Simulation summary

Tb3Fe5O12 garnet; r²SCAN+U, at 300 K with vibrations; conventional cell volume: 1934 Å³; number of formula units Z: 8
L10 CrPt (space group #123); r2SCAN meta-GGA; conventional cell volume (Z = 1): 28.58 Å³
orthorhombic HfSe5 (space group #63); r²SCAN+D3(BJ); conventional cell volume (24 atoms): 622.9 Å³
MgCd3S2TeSe (space group Pm); r2SCAN meta-GGA; conventional cell volume: 223.5 Å³; number of formula units Z: 1
hexagonal ScHfTi (space group #187); r2SCAN meta-GGA; conventional cell volume: 62.82 Å³; number of atoms in the cell: 3
tetragonal Mn2CoNi9 (space group #123); MEAM (force field); conventional cell volume (Z = 1): 134.2 Å³
sphene (CaTiSiO5) (space group #15); r2SCAN meta-GGA; conventional cell volume (32 atoms): 368.3 Å³
hexagonal AgIn (space group #187); GGA-PBEsol; conventional cell volume (Z = 1): 39.85 Å³; volume per atom: 19.93 Å³
rhombohedral Cs2K2ZnBiSb (space group #160); SevenNet-0 (machine-learned potential); conventional cell volume (hexagonal axes, 21 atoms): 1084 Å³
monoclinic Bi2CoSnO6 (space group #14); r²SCAN+U+rVV10; conventional cell volume: 1051 Å³; number of formula units Z: 8
rhombohedral ordered Zn0.2Hg0.8Te (space group #160); GGA-PBEsol; conventional cell volume (hexagonal axes, 30 atoms): 994.9 Å³
Cd4S2SeTe (space group P4mm); rev-vdW-DF2 (remark: doubtful); conventional cell volume: 194.1 Å³; number of atoms in the cell: 8
tetragonal Hf2PtZn (space group #99); GGA-PBE; conventional cell volume (4 atoms): 73.37 Å³
UNi2SiC (space group Cmcm); r2SCAN meta-GGA; conventional cell volume: 262.0 Å³; number of atoms in the cell: 20
Ba3FeSb2O9 (space group C2/m); r²SCAN+U; conventional cell volume (30 atoms): 415.5 Å³
cubic perovskite TlCaF3; SevenNet-l3i5 (machine-learned potential); conventional cell volume: 92.10 Å³; number of atoms in the cell: 5
monoclinic ZrSnSe2Te2 (space group #10); DFT-LDA; conventional cell volume: 168.9 Å³; number of atoms in the cell: 6
trigonal CrMoN2 (space group #156); PET-OMat-S (machine-learned potential); conventional cell volume (8 atoms): 73.51 Å³
tetragonal Nb2O5 (space group #139); MACE-MPA-0+D3(BJ) (machine-learned potential); conventional cell volume (Z = 2): 269.8 Å³; volume per atom: 19.27 Å³
In2AlSb3 (space group P3m1); GGA-PBEsol; conventional cell volume: 390.2 Å³; number of formula units Z: 2
monoclinic SrHI3O9 (space group #14); B3LYP; conventional cell volume (Z = 4): 917.3 Å³; volume per atom: 16.38 Å³
trigonal Mn3Nb6O11 (space group #164); HSE06 hybrid DFT; conventional cell volume: 242.4 Å³; number of atoms in the cell: 20
triclinic Li2In2SiGe3O12 (space group #1); MACE-MPA-0 (machine-learned potential); conventional cell volume: 248.4 Å³; number of formula units Z: 1
Li4BeO3 (space group Cccm); r2SCAN meta-GGA; conventional cell volume: 256.6 Å³; number of atoms in the cell: 32
monoclinic GeC5Si2 (space group #8); r2SCAN meta-GGA; conventional cell volume: 151.9 Å³; number of formula units Z: 2; volume per atom: 9.496 Å³
tetragonal Ba3ZnN2O (space group #123); HSE06 hybrid DFT; conventional cell volume (7 atoms): 154.3 Å³
monoclinic Ni7O8 (space group #12); r²SCAN+U; conventional cell volume (30 atoms): 283.2 Å³
cubic Al4P3N (space group #215); DFT-LDA; conventional cell volume: 135.7 Å³; number of atoms in the cell: 8; volume per atom: 16.97 Å³
hexagonal Lu2Ni12P7 (space group #174); r2SCAN meta-GGA; conventional cell volume (21 atoms): 251.6 Å³; volume per atom: 11.98 Å³
Nb3Co10Al8Ge3 (space group P-4m2); r2SCAN meta-GGA; conventional cell volume (24 atoms): 317.5 Å³
rhombohedral SnIn2GeO6 (space group #146); GGA-PBE; conventional cell volume (hexagonal axes): 405.7 Å³; number of formula units Z: 3
orthorhombic NbMo3 (space group #65); DFT-LDA; conventional cell volume: 123.6 Å³; number of atoms in the cell: 8; volume per atom: 15.45 Å³